{"formula": "CdTe3Zn2", "sg": "P3m1", "xc": "r²SCAN", "unit-cell volume (6 atoms) [Å³]": 184.3}